DFT results

SrGe3S4 (space group Pm)
functional: r2SCAN shifted to the HSE06 gap
long-wavelength refractive index: 3.11
electronic part of the relative permittivity (ε_el): 9.65
n(589 nm): 3.57
long-wavelength refractive-index anisotropy: 0.328
optical anisotropy Δn (589 nm): 0.847
absorption threshold for vertical transitions at α = 1 μm⁻¹: 1.23 eV

K2MgSnCl6 (space group P21/c)
functional: r2SCAN+rVV10
minimum magnesium–chlorine bond distance d_min: 2.50 Å
minimum tin–chlorine bond distance d_min: 2.81 Å
minimum potassium–chlorine bond distance d_min: 3.09 Å

B4Fe2V (space group Immm)
functional: r²SCAN
avg. Bader charge (V): 1.33 e
avg. Bader charge (Fe): 0.53 e
avg. Bader charge (B): -0.60 e

krieselite (Al2F2GeO4), positive charge carriers (holes)
functional: HSE06 + spin-orbit coupling
peak thermoelectric power factor per relaxation time at 300 K: 7.5 ×10¹⁰ W/(m K² s)
peak thermoelectric power factor per relaxation time at 600 K: 16 ×10¹⁰ W/(m K² s)
peak thermoelectric power factor per relaxation time at 900 K: 21 ×10¹⁰ W/(m K² s)

F6LiRb2Ru (space group Fm-3m)
functional: r²SCAN
V_zz at the F nucleus: 12.9 ×10²¹ V/m²
fluorine electric field gradient (EFG) asymmetry parameter: 0.00

beta-gallium oxide (space group C2/m), defect pair of a Be-for-Ga substitution and a Ge-for-Ga substitution
functional: r²SCAN
association energy (Be_Ga (q = 0) + Ge_Ga (q = +1) ⇌ (Be_Ga–Ge_Ga) (q = +1), > 0 is attractive): 0.10 eV
association energy (Be_Ga (q = -1) + Ge_Ga (q = +1) ⇌ (Be_Ga–Ge_Ga) (q = 0), > 0 is attractive): 0.44 eV

FeOCl-type titanium nitride bromide, Nb-for-Ti substitution
functional: r2SCAN+rVV10 with HSE06 band edges
remark: further charges may be stable
charge-state transition level (+1/0) under the CBM: 0.01 eV

C22H24N6O12Zn2 (space group P-1)
functional: r2SCAN+rVV10
hole effective mass at 9° from the normal to the ac plane: 19 m0
effective mass of holes at 7° to the ab-plane normal: 42 m0

Cr2In2MnS6 (space group C2/m)
functional: r²SCAN
remark: without LO-TO splitting
highest optical phonon frequency at Γ: 297 cm-1

Ir5Mo4V (space group P4/mmm)
functional: r²SCAN
minimum vanadium–iridium bond distance d_min: 2.66 Å
Ir–Ir nearest-neighbor distance: 2.75 Å
Mo–Mo nearest-neighbor distance: 2.75 Å

alpha-PtTi
functional: HSE06+D3
formation energy per atom: -1.1 eV per atom

BiInS3 (space group Pnma)
functional: r2SCAN + spin-orbit coupling
intrinsic thermopower at 900 K with a scattering rate proportional to the density of states: -779 μV/K